crystal; space group; functional; 450 nm reflectance [%]; 550 nm reflectance [%]; 633 nm reflectance [%]; 650 nm reflectance [%]
YScMgRu; P4mm; DFT (r2SCAN); 48; 56; 53; 53